DFT results

SnCoFeSi$_3$ (space group C2)
functional: PET-OMat-S (machine-learned potential)
volume of the conventional unit cell: 165.4 Å³
number of formula units Z: 2
volume per atom: 13.78 Å³

Rb2LiAlH6 (space group R-3m)
functional: r2SCAN+rVV10
volume of the conventional unit cell (hexagonal axes): 791.4 Å³
number of atoms in the cell: 60
volume per atom: 13.19 Å³

beta-iron monoboride
functional: MACE-MPA-0 (machine-learned potential)
volume of the conventional unit cell (8 atoms): 62.46 Å³

Mn$_4$La$_6$P$_4$O$_7$ (space group Pccm)
functional: DFT (r2SCAN)
volume of the conventional unit cell (Z = 2): 774.5 Å³

Y3Fe7Ni2 (space group R-3m)
functional: DFT (r2SCAN)
volume of the conventional unit cell (hexagonal axes): 557.3 Å³
number of formula units Z: 3
volume per atom: 15.48 Å³

Mo$_{15}$LaCa$_{16}$O$_{48}$ (space group P1)
functional: r2SCAN+U
volume of the conventional unit cell: 977.6 Å³
number of atoms in the cell: 80

chalcopyrite ZnGeAs2 (space group I-42d)
functional: DFT-LDA
volume of the conventional unit cell: 358.3 Å³
number of formula units Z: 4

Cs2SnGeBr6 (space group P4/mmm)
functional: PET-MAD-S 1.6 (machine-learned potential)
volume of the conventional unit cell: 736.8 Å³
number of formula units Z: 2

Gd6O7NF (space group Cm)
functional: DFT (r2SCAN)
volume of the conventional unit cell (30 atoms): 437.7 Å³

Ge3SeTe2 (space group Immm)
functional: DFT (PBEsol)
volume of the conventional unit cell (Z = 2): 291.7 Å³
volume per atom: 24.31 Å³

SrCuAu (space group P-6m2)
functional: DFT (r2SCAN)
volume of the conventional unit cell (3 atoms): 71.25 Å³
volume per atom: 23.75 Å³

AlInF$_6$ (space group R$\bar{3}$)
functional: DFT (r2SCAN)
volume of the conventional unit cell (hexagonal axes, 24 atoms): 300.0 Å³

Bi$_4$PO$_4$Cl (space group C2/m)
functional: MACE-MPA-0+D3(BJ) (machine-learned potential)
volume of the conventional unit cell (20 atoms): 381.3 Å³

Ni$_2$NCl (space group P4$_2$)
functional: SevenNet-l3i5 (machine-learned potential)
volume of the conventional unit cell: 226.2 Å³
number of formula units Z: 4

F6 Li1 Ti1 Tl1 (space group P312, trigonal)
functional: SevenNet-0 (machine-learned potential)
volume of the conventional unit cell: 151.7 Å³
number of atoms in the cell: 9

RbCsCl$_2$ (space group P4/mmm)
functional: r2SCAN+rVV10
volume of the conventional unit cell: 126.9 Å³
number of atoms in the cell: 4

GaBi$_2$ScO$_6$ (space group R$\bar{3}$)
functional: DFT (PBEsol)
volume of the conventional unit cell (hexagonal axes): 378.1 Å³
number of atoms in the cell: 30
volume per atom: 12.60 Å³

FeMn$_3$Ge$_2$ (space group Cm)
functional: DFT (r2SCAN)
volume of the conventional unit cell: 164.5 Å³
number of atoms in the cell: 12
volume per atom: 13.71 Å³

InAl3P3Sb (space group P3m1)
functional: r2SCAN+rVV10
volume of the conventional unit cell: 189.6 Å³
number of formula units Z: 1

TiSiO4 (space group Pmmm)
functional: MACE-MPA-0 (machine-learned potential)
volume of the conventional unit cell: 112.7 Å³
number of formula units Z: 2
volume per atom: 9.389 Å³

NiCo$_2$Ba$_6$Ge$_3$ (space group Cm)
functional: HSEsol
remark: doubtful
volume of the conventional unit cell (Z = 2): 894.8 Å³
volume per atom: 37.28 Å³

ε-dititanium nitride (space group P4$_2$/mnm)
functional: DFT (PBEsol)
volume of the conventional unit cell (Z = 2): 72.18 Å³
volume per atom: 12.03 Å³

Ir$_2$LaSb$_2$ (space group P4/nmm)
functional: DFT (r2SCAN)
volume of the conventional unit cell (Z = 2): 219.1 Å³

NiCoFeMnB$_4$ (space group Pm)
functional: DFT (r2SCAN)
volume of the conventional unit cell: 64.00 Å³
number of formula units Z: 1
volume per atom: 8.000 Å³

La2ScZn (space group P4mm)
functional: vdW-DF
volume of the conventional unit cell (4 atoms): 116.6 Å³
volume per atom: 29.15 Å³

Pb$_2$STe (space group Amm2)
functional: r2SCAN+rVV10
volume of the conventional unit cell: 240.6 Å³
number of formula units Z: 2

alpha-BIBO (space group C2)
functional: HSEsol
volume of the conventional unit cell (Z = 2): 226.2 Å³

PuBrCl (space group P3m1)
functional: r2SCAN+rVV10
volume of the conventional unit cell: 85.35 Å³
number of atoms in the cell: 3

SrAuH$_3$ (space group Pm$\bar{3}$m)
functional: DFT (PBEsol)
volume of the conventional unit cell (5 atoms): 59.77 Å³

vanadium(II) oxide (space group R$\bar{3}$m)
functional: DFT (PBEsol)
volume of the conventional unit cell (hexagonal axes): 51.40 Å³
number of atoms in the cell: 6

ZrRb$_2$Cl$_2$I$_4$ (space group C2/m)
functional: DFT (r2SCAN)
volume of the conventional unit cell: 698.1 Å³
number of atoms in the cell: 18

BaSrSbF (space group P4/nmm)
functional: DFT (PBEsol)
volume of the conventional unit cell: 245.7 Å³
number of atoms in the cell: 8